{"compound": "rhombohedral LiCdTeI", "space_group": "R3m", "method": "r2SCAN+rVV10", "mh* (ab plane) [m_0]": 0.44, "m*h,∥c [m_0]": 11}
{"compound": "MnPt3Se8", "space_group": "R-3m", "system": "(0001) surface, ending in 4 Se over MnPt3, from the bulk band edges", "method": "HSE06", "surface EA [eV]": 5.26}
{"compound": "rhombohedral indium(III) sulfide", "space_group": "R3̄", "expt.": "In2S3 (γ, P-3m1): refractive index 3.06 (300 K, As-doped)", "method": "r2SCAN shifted to the HSE06 gap", "ordinary-ray index of refraction at a wavelength of 589 nm": 2.97, "refractive index along the c axis at 589 nm": 3.03}
{"compound": "tetragonal Sc₂Ru₅B₂As", "space_group": "P4/mbm", "method": "r2SCAN", "ε″ (interband, 3 eV)": 19, "ε″ (interband, 5 eV)": 14}